Simulation summary

Q: What does PBE+U give for KVF6 (R-3m)?
A: The volume of the unit cell (hexagonal axes) is 379.9 Å³, the number of atoms in the cell is 24 and the volume per atom is 15.83 Å³.

Q: What does HISS+SOC give for GaLaNiPt (R3m, No. 160)?
A: The unit cell volume (hexagonal axes) is 235.5 Å³ and the number of formula units Z is 3.

Q: What does r²SCAN+rVV10 give for Ir4RuSe4Te6 (C2/m, No. 12)?
A: The conventional cell volume (30 atoms) is 673.8 Å³.

Task: estimate the r2SCAN result for Al7Mg4Na15O30Sn4 (C2, No. 5).
Answer: volume of the unit cell (120 atoms) 1249 Å³